Simulation summary

| Crystal | Space group | Theory | Formation energy referenced to the P63mc phases of ZnTe and CdTe [meV atom⁻¹] |
|---|---|---|---|
| Cd$_5$ZnTe$_6$ | #157 | bond-order (force field) | 6.554 |